Simulation summary

DFT (PBEsol) predicts that Sc$_5$GaTe$_4$ in I4/m has a conventional cell volume (20 atoms) of 474.8 Å³.
DFT (PBEsol) gives YbSnAs in P4/nmm a conventional cell volume (6 atoms) of 149.5 Å³.
r²SCAN+rVV10 predicts that KNi2Sb2 in I4/mmm has a conventional cell volume of 223.7 Å³, a number of formula units Z of 2 and a volume per atom of 22.37 Å³.
PET-OMat-S (machine-learned potential) predicts that LiCrSSe in Cm has a conventional cell volume (Z = 2) of 137.4 Å³.